Computed values

* Rb₂MoAs₂O₉ [P1̄]: r²SCAN elastic tensor component C44 18.7 GPa, elastic tensor component C55 17.5 GPa, elastic tensor component C66 14.2 GPa, elastic tensor component C14 5.3 GPa, elastic tensor component C15 0.6 GPa, elastic tensor component C16 4.9 GPa